Computed values

r2SCAN gives ordered In0.25Al0.75N (#38) (-1.5% isotropic strain within the (001) plane) a lowest zone-centre optic mode frequency (negative when imaginary) of 129.3 cm⁻¹, a lattice thermal conductivity (κ_xx + κ_yy + κ_zz)/3 at 300 K of 91.47 W m-1 K-1 and an average lattice thermal conductivity of the isotopically pure crystal at 300 K of 92.05 W m-1 K-1.
r2SCAN predicts that In6S7 (P21/m) has a K_0 of 44 GPa.
r2SCAN+rVV10 predicts that RbLiZrBr6 (#163) has an electron band mass of 9.80 m_e.
r2SCAN predicts that ordered SrCuAl0.5Ga0.5N (#99) (1/1 superlattice) has a DOS within ~0.4 eV of E_F of 0.296 states/eV per atom.
r2SCAN+rVV10 with HSE06 band edges gives nickel incorporated on the zirconium sublattice (Ni_Zr) in ordered ZrSe0.5S1.5 (#12) (4i site at (0.25, 0, 0.12)) (remark: further charges may be stable) an acceptor level (−1/0) above E_v of 0.64 eV, an acceptor level (−1/0) below E_c of 0.70 eV, a double acceptor level (−2/−1) above E_v of 0.96 eV and a double acceptor level (−2/−1) below E_c of 0.38 eV.
HSE06 gives Cs2Cd5SnSe8 (#15) a calculated E_g^dir of 1.90 eV.
r2SCAN predicts that Sr2MgNi3As4 (#115) has an imaginary part of the interband dielectric function at 0.5 eV of 57, an imaginary part of the interband dielectric function at 0.75 eV of 45, an imaginary part of the interband dielectric function at 1 eV of 20, an imaginary part of the interband dielectric function at 1.25 eV of 12, an imaginary part of the interband dielectric function at 1.5 eV of 9.0 and an imaginary part of the interband dielectric function at 2 eV of 4.1.
r2SCAN predicts that vanadium aluminum carbide (#166) has a volume of 12.1 Å^3/atom.
r2SCAN predicts that Ir-193 Mossbauer data on Cr2Ru3Ir3 (#6) has an average Mössbauer isomer shift (IS) referenced to iridium metal of 1.06 mm/s.
PBEsol+SOC predicts that iridium monoboride (#63) has a temperature coefficient of resistivity at 300 K of 0.39 % per K, a volume resistivity at 77 K of 2.1 μΩ cm, a 300 K resistivity of a 8 nm line along the most conductive of the three axes of 24 μΩ cm, a current-weighted electron mean free path at 300 K of 28 nm, a τ_Drude (300 K) of 34 fs and a κ_e (Wiedemann–Franz, 300 K) of 58 W m-1 K-1.
r2SCAN with HSE06 band edges gives an oxygen monovacancy (V_O) in Sr2MgTeO6 (#12) (8j, frac. coords. 0.02 0.26 0.28) (remark: further charges may be stable) a double donor level (+1/+2) above E_v of 2.03 eV, a double donor level (+1/+2) below E_c of 2.55 eV, a donor level (0/+1) above E_v of 2.26 eV and a donor level (0/+1) below E_c of 2.32 eV.
r2SCAN+rVV10 gives a-Zr0.59Y0.35Ti0.06Ox (remark: a learned potential made the glass; this method failed its lab check; its conductivities tend to be low) an AF thermal conductivity at 300 K of 1.01 W m-1 K-1 and a thermal diffusivity a (T = 300 K) of 0.407 mm²/s.
r2SCAN+rVV10 predicts that Cs4Rb2BiAs (P-6m2) has a heat of formation of -0.47 eV/atom.
HISS predicts that magnesium selenate (#82) has a lowest zone-centre optic mode frequency (negative when imaginary) of 87.86 cm⁻¹.
r2SCAN+U shifted to the HSE06 gap gives alpha-NaMnO2 (C2/m) a n(589 nm) at 23° from c of 1.78, a refractive index at 589 nm for light polarized at 47° to a of 2.01 and a refractive index at 589 nm in a direction 4° from the b axis of 2.20.
r2SCAN gives RhIrCuSi (#216) a Drude plasma frequency of 5.89 eV, a √⟨v_F²⟩ of 7.45 ×10⁵ m/s and a figure of merit ρ_0λ of 11.1 ×10⁻¹⁶ Ω m².